Formula, Symmetry, Functional, Result, expt.
rhombohedral Zr3Nb6Ge2C7, "R-3m, No. 166", "PBEsol, quasi-harmonic to first order", "αL (directional mean, 300 K, PBEsol) 6.2 ppm/K; mean linear CTE (300–1000 K, PBEsol) 7.2 ppm/K; average Grüneisen parameter at 300 K (PBEsol) 1.68; PBEsol thermal pressure coefficient at 300 K 4.22 MPa/K", -
rhombohedral NaRhS2, "R-3m, No. 166", "PBEsol, quasi-harmonic to first order", "αL (directional mean, 300 K, PBEsol) 13.9 ppm/K; mean linear CTE (300–1000 K, PBEsol) 14.8 ppm/K; average Grüneisen parameter at 300 K (PBEsol) 1.27; PBEsol thermal pressure coefficient at 300 K 2.71 MPa/K", -
orthorhombic Sr2Au3Ge5, "Ibam, No. 72", "PBEsol, quasi-harmonic to first order", "αL (directional mean, 300 K, PBEsol) 16.4 ppm/K; mean linear CTE (300–1000 K, PBEsol) 16.9 ppm/K; average Grüneisen parameter at 300 K (PBEsol) 1.92; PBEsol thermal pressure coefficient at 300 K 3.68 MPa/K", -
YSc, Fd-3m, "PBEsol, quasi-harmonic to first order", "αL (directional mean, 300 K, PBEsol) 11.5 ppm/K; mean linear CTE (300–1000 K, PBEsol) 12.7 ppm/K; average Grüneisen parameter at 300 K (PBEsol) 1.00", -
ZnGa2GeN4, I-4, "PBEsol, quasi-harmonic to first order", "αL (directional mean, 300 K, PBEsol) 4.2 ppm/K; mean linear CTE (300–1000 K, PBEsol) 5.7 ppm/K; average Grüneisen parameter at 300 K (PBEsol) 0.87; PBEsol thermal pressure coefficient at 300 K 2.26 MPa/K", -
tetragonal Y2CuAg2, "I4/mmm, No. 139", "PBEsol, quasi-harmonic to first order", "αL (directional mean, 300 K, PBEsol) 14.3 ppm/K; mean linear CTE (300–1000 K, PBEsol) 14.6 ppm/K; average Grüneisen parameter at 300 K (PBEsol) 1.73; PBEsol thermal pressure coefficient at 300 K 3.49 MPa/K", -
LaRh5Pd2Ga9, I4mm, "PBEsol, quasi-harmonic to first order", "αL (directional mean, 300 K, PBEsol) 12.1 ppm/K; mean linear CTE (300–1000 K, PBEsol) 12.6 ppm/K; average Grüneisen parameter at 300 K (PBEsol) 2.07; PBEsol thermal pressure coefficient at 300 K 5.38 MPa/K", -
hexagonal CaB2C6, "P6/mmm, No. 191", "PBEsol, quasi-harmonic to first order", "αL (directional mean, 300 K, PBEsol) 4.8 ppm/K; mean linear CTE (300–1000 K, PBEsol) 6.3 ppm/K; average Grüneisen parameter at 300 K (PBEsol) 0.85; PBEsol thermal pressure coefficient at 300 K 1.38 MPa/K", -
rhombohedral Ga5Si11As4, "R3m, No. 160", "PBEsol, quasi-harmonic to first order", "αL (directional mean, 300 K, PBEsol) 3.0 ppm/K; mean linear CTE (300–1000 K, PBEsol) 3.9 ppm/K; average Grüneisen parameter at 300 K (PBEsol) 0.42; PBEsol thermal pressure coefficient at 300 K 0.72 MPa/K", -
La6LuGa, Fm-3m, "PBEsol, quasi-harmonic to first order", "αL (directional mean, 300 K, PBEsol) 15.4 ppm/K; mean linear CTE (300–1000 K, PBEsol) 16.1 ppm/K; average Grüneisen parameter at 300 K (PBEsol) 1.21; PBEsol thermal pressure coefficient at 300 K 1.69 MPa/K", -
HgPb5Bi2, Pmmm, "PBEsol, quasi-harmonic to first order", "αL (directional mean, 300 K, PBEsol) 28.7 ppm/K; average Grüneisen parameter at 300 K (PBEsol) 2.95; PBEsol thermal pressure coefficient at 300 K 4.17 MPa/K", -
Zr2CN, P4/mmm, "PBEsol, quasi-harmonic to first order", "αL (directional mean, 300 K, PBEsol) 6.0 ppm/K; mean linear CTE (300–1000 K, PBEsol) 7.1 ppm/K; average Grüneisen parameter at 300 K (PBEsol) 1.72", -
orthorhombic Ti2AlB2, "Cmmm, No. 65", "PBEsol, quasi-harmonic to first order", "αL (directional mean, 300 K, PBEsol) 7.4 ppm/K; mean linear CTE (300–1000 K, PBEsol) 9.0 ppm/K; average Grüneisen parameter at 300 K (PBEsol) 1.39", -
orthorhombic nickel germanide, -, "PBEsol, quasi-harmonic to first order", "αL (directional mean, 300 K, PBEsol) 11.8 ppm/K; mean linear CTE (300–1000 K, PBEsol) 12.6 ppm/K; average Grüneisen parameter at 300 K (PBEsol) 1.80", -
rock-salt lanthanum monosulfide, "Fm-3m, No. 225", "PBEsol, quasi-harmonic to first order", "αL (directional mean, 300 K, PBEsol) 9.2 ppm/K; mean linear CTE (300–1000 K, PBEsol) 9.9 ppm/K; average Grüneisen parameter at 300 K (PBEsol) 1.52; PBEsol thermal pressure coefficient at 300 K 2.43 MPa/K", linear thermal expansion coefficient = 11.6 10⁻⁶/K (300 K)
orthorhombic Ti3ReB6, "Amm2, No. 38", "PBEsol, quasi-harmonic to first order", "αL (directional mean, 300 K, PBEsol) 5.7 ppm/K; mean linear CTE (300–1000 K, PBEsol) 7.5 ppm/K; average Grüneisen parameter at 300 K (PBEsol) 1.60", -